compound, symmetry, system, functional, remark, result, experiment
SrTa2O6, P4/mmm, -, r²SCAN, -, bulk over shear modulus 2.14; longitudinal sound speed 6.92 km/s; transverse sound speed 3.71 km/s; mean sound speed 4.15 km/s; Debye temperature 516 K; minimum lattice thermal conductivity 1.4 W/(m K), -
SrLa2Mn3Sn3, P4/nmm, -, r²SCAN, -, volume 27.0 Å³ per atom, -
V3Co3Pt2, Pmmm, -, r2SCAN+SOC, -, spin magnetisation 0.26 T, -
half-Heusler LiZnAs, F-43m, at 4.5 GPa, GGA-PBEsol, -, calculated band gap 0.87 eV, LiZnAs (F-43m) at ambient pressure: band gap 1.51 eV
mercury(II) iodide nitrate, Pnma, -, r2SCAN+rVV10, -, elastic constant (C11) 26.7 GPa; elastic constant (C12) 9.9 GPa; elastic constant (C13) 15.7 GPa; elastic constant (C22) 28.5 GPa; elastic constant (C23) 10.1 GPa; elastic constant (C33) 17.6 GPa, -
AgAlGeSe4, I-4, -, r2SCAN+rVV10 and r2SCAN, -, strongest Raman line 179 cm-1; strongest Raman line percent of area 37; strongest Raman line efficiency 3100 ×10⁻⁹ per cm per sr; total Raman efficiency 8300 ×10⁻⁹ per cm per sr; mean electronic permittivity 6.60, -
BaCaFeN2, C2/m, -, r²SCAN, -, largest atomic moment 2.49 μB; magnetisation 0.00 T; lead of parallel spins over the best other order -344 meV per magnetic atom, -
Ba2Cu3ZnF14, C2/c, -, r²SCAN, -, energy of formation -2.64 eV per atom, -
LaSc(BO3)2, R-3, -, r²SCAN, -, quadrupole coupling size (Sc) 7.52 MHz; highest NQR line (Sc) 1.61 MHz; field gradient Vzz (B) 2.72 ×10²¹ V/m²; field gradient's asymmetry (B) 0.00; quadrupole coupling size (B) 2.67 MHz; highest NQR line (B) 1.34 MHz, -
LaCoN3, Cmmm, -, r²SCAN, -, field gradient Vzz (La) 11.0 ×10²¹ V/m²; field gradient's asymmetry (La) 0.59; quadrupole coupling size (La) 54.6 MHz; highest NQR line (La) 11.3 MHz; field gradient Vzz (Co) -3.57 ×10²¹ V/m²; field gradient's asymmetry (Co) 0.44, -
PbCrPuO6, P-31c, -, r²SCAN, -, mean electron mass 12.00 electron masses, -
La2MnPt3As4, P-4m2, spins alternating (110) planes, r²SCAN, -, density of states within about 0.4 eV of the Fermi level 0.337 states/eV per atom; largest spin moment on one atom 3.950 μB; energy relative to the ferromagnetic start 10.15 meV per Mn atom, -
Y3Ag3HfTe8, R-3m, -, r2SCAN+rVV10 shifted to the HSE06 gap, -, calculated onset above band gap 0.45 eV; onset of direct absorption at 10 per μm 2.15 eV; direct absorption at 589 nm 6.6 per μm; efficiency of an ideal solar cell 0.5 μm thick by direct absorption 19.9 %, -
film of CuAu(101) on W2C(101), -, -, r2SCAN+rVV10, -, work of separation 3.08 J/m²; work of adhesion (at most twice the metal's surface energy) 2.81 J/m²; contact angle 0 degrees; spacing 1.89 Å, -
Hf2IrB2, P4/mbm, -, r²SCAN, -, mean Bader basin volume (Hf) 11.7 Å³; mean Bader basin volume (Ir) 19.5 Å³; mean Bader basin volume (B) 10.6 Å³, -
Y2Al2Ge2C, I4/mmm, -, r²SCAN, "metallic, and in good metals electrons carry most of the heat", bulk over shear modulus 1.40; longitudinal sound speed 6.05 km/s; transverse sound speed 3.66 km/s; mean sound speed 4.05 km/s; Debye temperature 459 K; minimum lattice thermal conductivity 1.1 W/(m K), -
zinc-blende cobalt mononitride, -, -, r2SCAN+SOC, -, "orbital moments (spins along c, Co) 0.038 μB", -
KYCuS3, P21/m, -, r2SCAN+rVV10, -, mean Bader basin volume (K) 20.5 Å³; mean Bader basin volume (Y) 14.2 Å³; mean Bader basin volume (Cu) 12.6 Å³; mean Bader basin volume (S) 31.3 Å³, -
SmCoGa5, P4/mmm, -, r²SCAN, -, absorption of a small sphere in water (400 to 700 nm) 9.5 μm²/μm³; absorption of a small sphere in water (700 to 1350 nm) 5.1 μm²/μm³, -
ErWO4Br, P-1, -, r²SCAN, -, elastic constant (C24) 5.0 GPa; elastic constant (C25) -1.6 GPa; elastic constant (C26) 2.2 GPa; elastic constant (C34) 3.8 GPa; elastic constant (C35) 4.0 GPa; elastic constant (C36) 0.8 GPa, -
MnV4Se8(110) surface, F-43m, "terminated by Se (out of VSe), with a half-occupied layer of Se, V (out of VSe) and MnV2Se4 beneath", r²SCAN, -, moment within spheres of topmost atoms (V) 0.90 μB; moment within spheres of topmost atoms (Mn) 4.21 μB, -
Cs2TaSeCl5, I4mm, -, r2SCAN+rVV10 shifted to the HSE06 gap, -, refractive index at long wavelengths 1.96; electronic permittivity 3.83; refractive index at 589 nm 2.05; birefringence at long wavelengths 0.229; birefringence at 589 nm 0.326; Abbe number 12, -
Cr2AlC(0001) on top of Zr3GeO8(101), -, -, r2SCAN+rVV10, -, shortest distance across 1.95 Å; interface dipole 1.78 eV, -
Mg2VN3, Cmc21, molybdenum substitutional on vanadium, r2SCAN with HSE06 band edges, further charges may be stable, zero phonon line (hole capture at charge 0) 2.42 eV; relaxation energy (hole capture at charge 0) 0.45 eV; mean phonon energy (hole capture at charge 0) 84 meV; lower bound on the Huang Rhys factor (hole capture at charge 0) 5.4; classical barrier to nonradiative capture (hole capture at charge 0) 2.15 eV; emission peak if radiative (hole capture at charge 0) 1.97 eV, -